Sr3Pt2Zn (space group #62)
functional: r2SCAN
calculated band gap: 0.00 eV

Rb2La2NpS6 (space group C2/m)
functional: r2SCAN+rVV10
formation energy per atom: -2.08 eV per atom